[r²SCAN] Zr3TiAs2P2 (space group P3m1): N(EF) = 0.31 per eV per atom
[r²SCAN] intermetallic BaAg₂In₄ (space group Cmmm, No. 65): N(EF) = 0.34 per eV per atom
[r²SCAN] eta-Nb₃Fe₃N: N(EF) = 0.43 per eV per atom
[r²SCAN] YbRh (space group Pm-3m): N(EF) = 1.82 per eV per atom
[r²SCAN] intermetallic Fe₇Pt₆ (space group R3̄m, No. 166): N(EF) = 0.52 per eV per atom
[r²SCAN] intermetallic ZrRh₄Zn₃ (space group R3̄m, No. 166): N(EF) = 0.43 per eV per atom
[r²SCAN] YZr5Ru6 (space group Cmmm): N(EF) = 0.24 per eV per atom
[r²SCAN] DyAu₂Si₂ (dysprosium gold silicide) (space group I4/mmm, No. 139): N(EF) = 0.23 per eV per atom
[r²SCAN] Pd5AuIn4 (space group P4/mmm): N(EF) = 0.32 per eV per atom
[r²SCAN] Pd₃SbO₈ (space group R3̄m, No. 166): N(EF) = 0.29 per eV per atom
[r²SCAN] SrMn₂Si₂ (strontium manganese silicide) (space group I4/mmm, No. 139): N(EF) = 0.23 per eV per atom
[r²SCAN] Au2Al (space group Cmc21): N(EF) = 0.18 per eV per atom
[r²SCAN] CrMnCoGe (chromium manganese cobalt germanide) (space group F4̄3m, No. 216): N(EF) = 0.26 per eV per atom
[r²SCAN] Au₂SbAs (space group R3̄m, No. 166): N(EF) = 0.44 per eV per atom
[r²SCAN] intermetallic CrPd₃Pt₁₂ (space group P4/mmm, No. 123): N(EF) = 1.66 per eV per atom
[r²SCAN] Mg₃Ru₅P₄ (magnesium ruthenium phosphide) (space group Pm, No. 6): N(EF) = 0.46 per eV per atom
[r²SCAN+rVV10] Na4Ce3MnSe8 (space group R-3m): N(EF) = 0.88 per eV per atom
[r²SCAN] intermetallic Rh₃Zn₅ (space group I4/mmm, No. 139): N(EF) = 0.24 per eV per atom
[r²SCAN] CoRuSe4 (space group P21/c): N(EF) = 0.25 per eV per atom
[r²SCAN] TiOsSi (titanium osmium silicide) (space group Ima2, No. 46): N(EF) = 0.28 per eV per atom
[r²SCAN] CaHf3Zr2N6 (space group C2/m): N(EF) = 0.19 per eV per atom
[r²SCAN] intermetallic Zr₄MoRu₃ (space group P4/mmm, No. 123): N(EF) = 0.53 per eV per atom
[r²SCAN] NbPd8 (space group I4/mmm): N(EF) = 0.64 per eV per atom
[r²SCAN] intermetallic Ni₂RhPt₈ (space group C2/m, No. 12): N(EF) = 1.07 per eV per atom